First-principles data

- tetragonal CaNi2P2 (I4/mmm, #139): DFT (r2SCAN) unit cell volume 141.0 Å³, number of atoms in the cell 10, volume per atom 14.10 Å³
- TaVCo6 (P-6m2): DFT-PBEsol unit cell volume 87.99 Å³, number of formula units Z 1
- triclinic iron pyroborate (P-1, #2): DFT (r2SCAN) unit cell volume 179.8 Å³, number of atoms in the cell 18
- triclinic Na2CuHgF8 (P-1, #2): DFT (r2SCAN) unit cell volume 159.0 Å³, number of formula units Z 1
- NiAs-type nickel(II) telluride (P63/mmc, #194): RPBE unit cell volume (4 atoms) 75.77 Å³, volume per atom 18.94 Å³
- rhombohedral silica (R-3m, #166): DFT (r2SCAN) unit cell volume (hexagonal axes, 36 atoms) 540.7 Å³, volume per atom 15.02 Å³
- tetragonal Sr2HfSnO6 (P4/mmm, #123): DFT (LDA) unit cell volume 132.4 Å³, number of atoms in the cell 10, volume per atom 13.24 Å³
- AgCuO2 (C2/m): MACE-MPA-0 (machine-learned potential) (remark: doubtful: it relaxed to a cell whose proportions differ from the given one's by over 8%) unit cell volume 106.7 Å³, number of atoms in the cell 8
- orthorhombic Sr2CaNAs (Imma, #74): SevenNet-0+D3(BJ) (machine-learned potential) unit cell volume (Z = 4) 484.0 Å³
- D022 tantalum trialuminide (I4/mmm, #139): OFR2 unit cell volume (8 atoms) 124.1 Å³
- trigonal Ba3CdTi2O8 (P-3m1, #164): DFT (r2SCAN) unit cell volume 229.6 Å³, number of formula units Z 1, volume per atom 16.40 Å³
- monoclinic ZnHgTe2 (Cm, #8): Stillinger-Weber (force field) unit cell volume 742.1 Å³, number of formula units Z 6
- hexagonal K2Au (P63/mmc, #194): r²SCAN+rVV10 unit cell volume 284.2 Å³, number of atoms in the cell 6, volume per atom 47.37 Å³
- orthorhombic PbCd2S3 (Pmn21, #31): r²SCAN+rVV10 unit cell volume (12 atoms) 314.8 Å³
- cubic Ti3NbC (Pm-3m, #221): PET-OMat-S (machine-learned potential) unit cell volume (Z = 1) 75.82 Å³
- orthorhombic sodium iron trifluoride (Pnma, #62): r²SCAN+U unit cell volume 242.4 Å³, number of formula units Z 4
- tetragonal Y2GaAl5 (I4/mmm, #139): DFT (r2SCAN) unit cell volume 304.6 Å³, number of atoms in the cell 16
- NiSi (C2/m): DFT (r2SCAN) unit cell volume (8 atoms) 95.71 Å³, volume per atom 11.96 Å³
- orthorhombic Yb3B5O12 (Pmna, #53): DFT (r2SCAN) unit cell volume 729.6 Å³, number of formula units Z 4
- cubic CrPSe (P213, #198): DFT-PBE unit cell volume 213.5 Å³, number of formula units Z 4, volume per atom 17.79 Å³
- tetragonal Ti2VPd (P4/mmm, #123): DFT (r2SCAN) unit cell volume 61.48 Å³, number of formula units Z 1
- m-lithium zirconate: PBE0 unit cell volume 242.2 Å³, number of atoms in the cell 24, volume per atom 10.09 Å³
- monoclinic AgGaP2S6 (C2, #5): HSE06+D3 unit cell volume 417.7 Å³, number of formula units Z 2
- rhombohedral Mn2Co2Ge (R-3m, #166): DFT (r2SCAN) unit cell volume (hexagonal axes, 15 atoms) 183.6 Å³